- MgZn4Se2Te3 (R3m): TASK m$_{e}$* 0.23 mₑ